We ran DFT (r2SCAN) on tetragonal SrAg₂Ge₂ (I4/mmm) and found that its resistivity temperature coefficient α at room temperature is 0.35 % per K, its ρ(77 K) is 2.4 uOhm cm, its electrical resistivity ρ at room temperature of a 8 nm wire oriented along the most favourable of the three axes is 22 uOhm cm, its 300 K current-weighted mean free path of conduction electrons is 12 nm, its Drude relaxation time at room temperature is 13 fs and its carrier thermal conductivity at room temperature according to the Wiedemann–Franz law is 56 W/(m·K). When tetragonal Hf₂RhAu₃ (P4mm) is calculated with DFT (r2SCAN), the resistivity temperature coefficient α at room temperature is 0.34 % per K, the ρ(77 K) is 10 uOhm cm, the electrical resistivity ρ at room temperature of a 8 nm wire oriented along the most favourable of the three axes is 49 uOhm cm, the 300 K current-weighted mean free path of conduction electrons is 6.2 nm, the Drude relaxation time at room temperature is 9.2 fs and the carrier thermal conductivity at room temperature according to the Wiedemann–Franz law is 16 W/(m·K). We ran DFT (r2SCAN) on L21 Cu₂ZrAl and found that its resistivity temperature coefficient α at room temperature is 0.35 % per K, its ρ(77 K) is 3.1 uOhm cm, its electrical resistivity ρ at room temperature of a 8 nm wire oriented along the most favourable of the three axes is 27 uOhm cm, its 300 K current-weighted mean free path of conduction electrons is 7.5 nm, its Drude relaxation time at room temperature is 9.7 fs and its carrier thermal conductivity at room temperature according to the Wiedemann–Franz law is 44 W/(m·K). When cubic MgAg₂In (Fm3̄m) is calculated with DFT (r2SCAN), the resistivity temperature coefficient α at room temperature is 0.34 % per K, the ρ(77 K) is 1.3 uOhm cm, the electrical resistivity ρ at room temperature of a 8 nm wire oriented along the most favourable of the three axes is 20 uOhm cm, the 300 K current-weighted mean free path of conduction electrons is 22 nm, the Drude relaxation time at room temperature is 14 fs and the carrier thermal conductivity at room temperature according to the Wiedemann–Franz law is 120 W/(m·K). When tetragonal Sm₂Pd₂Pb (P4/mbm) is calculated with DFT (r2SCAN), the resistivity temperature coefficient α at room temperature is 0.34 % per K, the ρ(77 K) is 7.1 uOhm cm, the electrical resistivity ρ at room temperature of a 8 nm wire oriented along the most favourable of the three axes is 30 uOhm cm, the 300 K current-weighted mean free path of conduction electrons is 5.6 nm, the Drude relaxation time at room temperature is 9.3 fs and the carrier thermal conductivity at room temperature according to the Wiedemann–Franz law is 22 W/(m·K). When D03 Ta₃W (Fm3̄m) is calculated with PBEsol+SOC, the resistivity temperature coefficient α at room temperature is 0.36 % per K, the ρ(77 K) is 1.6 uOhm cm, the electrical resistivity ρ at room temperature of a 8 nm wire oriented along the most favourable of the three axes is 16 uOhm cm, the 300 K current-weighted mean free path of conduction electrons is 5.7 nm, the Drude relaxation time at room temperature is 7.3 fs and the carrier thermal conductivity at room temperature according to the Wiedemann–Franz law is 76 W/(m·K). We ran DFT (r2SCAN) on orthorhombic TiNbCu₄ (Immm) and found that its resistivity temperature coefficient α at room temperature is 0.37 % per K, its ρ(77 K) is 2.6 uOhm cm, its electrical resistivity ρ at room temperature of a 8 nm wire oriented along the most favourable of the three axes is 17 uOhm cm, its 300 K current-weighted mean free path of conduction electrons is 6.9 nm, its Drude relaxation time at room temperature is 12 fs and its carrier thermal conductivity at room temperature according to the Wiedemann–Franz law is 35 W/(m·K). When alpha-ZrSi is calculated with DFT (r2SCAN), the resistivity temperature coefficient α at room temperature is 0.40 % per K, the ρ(77 K) is 1.9 uOhm cm, the electrical resistivity ρ at room temperature of a 8 nm wire oriented along the most favourable of the three axes is 54 uOhm cm, the 300 K current-weighted mean free path of conduction electrons is 17 nm, the Drude relaxation time at room temperature is 31 fs and the carrier thermal conductivity at room temperature according to the Wiedemann–Franz law is 37 W/(m·K). When tetragonal La₂IrIn₈ (P4/mmm) is calculated with DFT (r2SCAN), the resistivity temperature coefficient α at room temperature is 0.34 % per K, the ρ(77 K) is 4.6 uOhm cm, the electrical resistivity ρ at room temperature of a 8 nm wire oriented along the most favourable of the three axes is 32 uOhm cm, the 300 K current-weighted mean free path of conduction electrons is 8.4 nm, the Drude relaxation time at room temperature is 11 fs and the carrier thermal conductivity at room temperature according to the Wiedemann–Franz law is 33 W/(m·K).